First-principles data

## Bi12TiO20 [I23], Ti on Bi's site
r2SCAN with HSE06 band edges results
remark: further charges may be stable
emission FWHM at room temperature for hole capture in charge state 0: 0.65 eV

## CdMgSe2 [P-4m2], Li(Mg)
r2SCAN+rVV10 with HSE06 band edges results
remark: further charges may be stable
PL band width W(300 K) for electron capture by the 0 state: 0.38 eV

## Ba3AlB3O9 [R-3], O(i)
r2SCAN with HSE06 band edges results
PL band width W(300 K) for electron capture by the -1 state: 0.90 eV

## tetragonal zircon bismuth orthovanadate [I41/amd], Mo(V)
r2SCAN with HSE06 band edges results
remark: further charges may be stable
emission FWHM at room temperature for hole capture in charge state 0: 0.72 eV

## Ba3P2Se8 [P21/c], Na(Ba), site 4e at 0.42 0.52 0.33
r2SCAN+rVV10 with HSE06 band edges results
PL band width W(300 K) for electron capture by the 0 state: 0.50 eV

## 3C-silicon carbide, La(Si)
HSE06 results
emission FWHM at room temperature for hole capture in charge state -1: 0.44 eV

## KLYF [P21/c], Vac(F), site 4e at 0.04 0.51 0.82
r2SCAN with HSE06 band edges results
emission FWHM at room temperature for hole capture in charge state 0: 0.78 eV

## cubic zinc(II) sulfide, S(Zn)
r2SCAN with HSE06 band edges results
emission FWHM at room temperature for hole capture in charge state -1: 0.56 eV